Calculated properties

Q: What does r2SCAN+rVV10 give for C13H20N2O [P-1]?
A: The V_zz at the O nucleus is -14.7 ×10²¹ V/m², the electric field gradient asymmetry η at the oxygen nucleus is 0.38, the O quadrupolar coupling constant C_Q (absolute value) is 9.08 MHz and the highest O NQR frequency is 2.65 MHz.